SrBi2O6 (space group P-31m) by r²SCAN → DOS effective mass of electrons mde 0.43 m0, hole DOS mass 8.60 m0, minimum energy separation to the next conduction band for states near the CBM 2.16 eV, minimum directional electron effective mass 0.40 m0, electron effective mass in the heaviest direction 0.55 m0, abs(Ec↑ − Ec↓) 0.00 eV
TiSnO3 (space group P-31c) by r2SCAN, without spin-orbit coupling, at 300 K → DOS effective mass of electrons mde 7.09 m0, hole DOS mass 0.49 m0
pyrite-type magnesium ditelluride by a calculation of effective masses (r2SCAN on HSE06's structure, without spin-orbit coupling) → DOS effective mass of electrons mde 0.57 m0, hole DOS mass 3.14 m0, average hole effective mass 0.58 m0, minimum energy separation to the next conduction band for states near the CBM 0.82 eV, minimum directional electron effective mass 0.64 m0, electron effective mass in the heaviest direction 0.64 m0
GaNbO3 (space group C2/m) by a calculation of effective masses (r2SCAN on HSE06's structure, without spin-orbit coupling) → DOS effective mass of electrons mde 1.66 m0, hole DOS mass 7.35 m0, average hole effective mass 2.56 m0, minimum energy separation to the next conduction band for states near the CBM 0.20 eV, minimum directional electron effective mass 0.79 m0, electron effective mass in the heaviest direction 4.42 m0